Calculated properties

## CoAg2Cu (P-6m2)
EAM (force field) results
unit cell volume (Z = 1): 58.31 Å³

## MoCu2Al (P4/mmm)
SevenNet-l3i5 (machine-learned potential) results
unit-cell volume (4 atoms): 54.59 Å³

## Ta16Cu2Au2Al3Ga (I422)
PBEsol results
unit cell volume: 803.6 Å³
number of atoms in the cell: 48

## Ca2Pd2In (Immm)
r2SCAN results
unit-cell volume (Z = 2): 229.6 Å³

## anti-K2NiF4-type K4OBr2
PBEsol results
volume of the unit cell: 431.0 Å³
number of atoms in the cell: 14

## Al2Nb4MoW5 (Cm)
HSEsol results
unit cell volume: 382.4 Å³
number of formula units Z: 2

## Pt3Ti2CuAl6 (Cmmm)
EAM (force field) results
remark: doubtful: it relaxed to a cell whose proportions differ from the given one's by over 8%
unit-cell volume (24 atoms): 371.2 Å³
volume per atom: 15.47 Å³

## MnTeO4 (I41md)
r2SCAN+U results
conventional cell volume (24 atoms): 281.5 Å³
volume per atom: 11.73 Å³

## Hf3Zr3Al6C10 (P3m1)
PBE results
conventional cell volume: 267.5 Å³
number of formula units Z: 1
volume per atom: 12.16 Å³

## TlCuMg23Cd7S32 (Cm)
r2SCANh results
unit cell volume (Z = 2): 2961 Å³
volume per atom: 23.13 Å³

## Mg2PdTe2 (I-42d)
r2SCAN+rVV10 results
volume of the conventional unit cell (Z = 4): 467.0 Å³
volume per atom: 23.35 Å³

## Rb2MnCl2F4 (I4/mmm)
r2SCAN+U results
volume of the conventional unit cell: 360.2 Å³
number of formula units Z: 2
volume per atom: 20.01 Å³

## W4Ag (I4/m)
BEEF-vdW results
volume of the unit cell (10 atoms): 165.7 Å³
volume per atom: 16.57 Å³

## Al2BSb3 (I-4m2)
LDA results
unit cell volume (12 atoms): 293.1 Å³

## CrBN2 (P-6m2)
rVV10 results
volume of the conventional unit cell (Z = 1): 52.63 Å³

## NaAgAlBS4 (C2)
MACE-MPA-0 (machine-learned potential) results
cell volume: 313.6 Å³
number of atoms in the cell: 16
volume per atom: 19.60 Å³

## In3AlAs4 (I-42m)
HSE06 results
conventional cell volume: 431.0 Å³
number of formula units Z: 2

## Cs4CdHgBr2 (Amm2)
BEEF-vdW results
cell volume: 900.1 Å³
number of atoms in the cell: 16
volume per atom: 56.25 Å³

## TaW2 (P21/m)
N12 results
volume of the unit cell: 97.72 Å³
number of atoms in the cell: 6

## Mg5Co6Al (Immm)
MACE-MPA-0 (machine-learned potential) results
unit cell volume (Z = 2): 330.7 Å³

## W7Co (Cmmm)
r2SCAN results
unit-cell volume (16 atoms): 246.9 Å³

## CsMg2Rh8Ge2As3 (P4/mmm)
r2SCAN results
cell volume V (16 atoms): 279.4 Å³

## CeIrIn5 (P4/mmm)
r2SCAN results
unit cell volume: 165.7 Å³
number of atoms in the cell: 7

## Mg2Rh (C2/c)
LDA results
cell volume: 189.8 Å³
number of atoms in the cell: 12